HSE06+D3 run on SO₃I₂Cl (C2/m) finished: net magnetization = 0.00 μB/atom
r²SCAN run on Na₃BO₃ (trisodium borate) (Imm2) finished: net magnetization = 0.00 μB/atom
r2SCAN+U run on copper nickel tin oxide Cu₂NiSnO₄ (P2/m) finished: net magnetization = 0.00 μB/atom
r²SCAN run on Ba2Fe2O5 (Imma) finished: net magnetization = 0.00 μB/atom
r2SCAN+U run on sodium manganese chromium fluoride NaMnCrF₆ (P4₂nm) finished: net magnetization = 0.89 μB/atom; vs observed: NaMnCrF6 (phase not stated): saturation moment per atom 0.67 μB (4.2 K)
BEEF-vdW run on MnAsO₃H (Cc) finished: net magnetization = 0.00 μB/atom
r2SCAN+rVV10 run on MnSe (manganese(II) selenide) (P6₃/mmc) finished: net magnetization = 0.00 μB/atom
r2SCAN+rVV10 run on Ca₂NF (calcium nitride fluoride) (I4₁/amd) finished: net magnetization = 0.00 μB/atom
GGA-PBE run on niobium iron silicide Nb₄FeSi (P4/mcc) finished: net magnetization = 0.00 μB/atom
r²SCAN run on holmium copper silver silicide Ho₂Cu₃AgSi₄ (P4̄m2) (remark: 4f moments left out) finished: net magnetization = 0.00 μB/atom
r2SCAN+rVV10 run on Ca-Bi compound CaBi₂ (Cmcm) finished: net magnetization = 0.00 μB/atom
r²SCAN run on Mg-Os-Sn compound MgOsSn₄ (I4/mcm) finished: net magnetization = 0.00 μB/atom
r2SCAN+U run on thallium manganese oxide TlMn₃O₆ (Cm) finished: net magnetization = 0.00 μB/atom
r²SCAN run on MoZr₂C₂P (R3m) finished: net magnetization = 0.00 μB/atom
r²SCAN run on Ca-In-Sn compound CaIn₅Sn₂ (P4/mmm) finished: net magnetization = 0.00 μB/atom
r²SCAN run on lithium platinum phosphide Li₂PtP (R3̄m) finished: net magnetization = 0.00 μB/atom
r2SCAN+rVV10 run on Ge₂SeBr₂ (R3̄m) finished: net magnetization = 0.00 μB/atom
GGA-PBEsol run on LiAlO2 (P41212) finished: net magnetization = 0.00 μB/atom
r²SCAN run on Mo-Ru-Pd-Be compound MoRu₂Pd₂Be₃ (P4/mmm) finished: net magnetization = 0.00 μB/atom
r2SCAN+U run on chromium titanium oxide CrTi₂O₅ (Cc) finished: net magnetization = 0.00 μB/atom
r²SCAN run on sodium gallium germanide NaGaGe (P6₃/mmc) finished: net magnetization = 0.00 μB/atom
HSE run on BaO (barium monoxide) (P4/nmm) finished: net magnetization = 0.00 μB/atom
r²SCAN run on WMoPt2 (Pmm2) finished: net magnetization = 0.00 μB/atom
GGA-PBEsol run on Ca-Pt-Ga compound CaPt₂Ga₂ (I4/mmm) finished: net magnetization = 0.00 μB/atom
r2SCAN+rVV10 run on ScBi₂O₄Cl (P4/mmm) finished: net magnetization = 0.00 μB/atom
r2SCAN+rVV10 run on Ga₂Mg₃Si₃N₈ (P4̄) finished: net magnetization = 0.00 μB/atom
r²SCAN run on indium gallium sulfide InGa₂S₃ (Cm) finished: net magnetization = 0.00 μB/atom
r2SCAN+rVV10 run on CsGaI₄ (cesium tetraiodogallate) (I4̄2m) finished: net magnetization = 0.00 μB/atom
r2SCAN+rVV10 run on Tl2BaSe2 (P-3m1) finished: net magnetization = 0.00 μB/atom
r²SCAN run on RaPd3 (R-3m) (remark: the magnetic order is undecided) finished: net magnetization = 0.08 μB/atom
r2SCAN+rVV10 run on Rb2PdS2 (Immm) finished: net magnetization = 0.00 μB/atom
r²SCAN run on MnK₄O₃I₂ (P2₁/m) finished: net magnetization = 0.00 μB/atom